{"formula": "LiCa2CeTe4", "sg": "P2/m, No. 10", "xc": "r2SCAN+rVV10", "nearest neighbours (Li–Te) [Å]": 3.09, "nearest neighbours (Ca–Te) [Å]": 3.13, "nearest neighbours (Ce–Te) [Å]": 3.14}
{"formula": "CuAlTeSe", "sg": "Cc, No. 9", "xc": "r²SCAN", "rms displacement at 298 K (Te, a) [Å]": 0.095, "rms displacement at 298 K (Te, b) [Å]": 0.097, "rms displacement at 298 K (Te, c) [Å]": 0.099, "rms displacement at 298 K (Se, a) [Å]": 0.096, "rms displacement at 298 K (Se, b) [Å]": 0.098, "rms displacement at 298 K (Se, c) [Å]": 0.093}
{"formula": "Ru5Sn7", "sg": "I4mm, No. 107", "xc": "HSE", "calculated band gap [eV]": 0.00}
{"formula": "K5AuO2Se", "sg": "P4/mmm, No. 123", "xc": "r2SCAN+rVV10", "electron mass (in the ab plane) [m_e]": 0.76, "electron mass (along c) [m_e]": 2.1}